r²SCAN+D3(BJ) run on Ta5S8 (C2/m), +0.8% biaxial strain in the (100) plane finished: D(E) averaged from about 0.4 eV below to about 0.4 eV above E_F = 0.330 states/eV per atom, E(ε) − E(0) = 1.805 meV atom⁻¹, average in-plane stress (tensile positive) = 2.078 GPa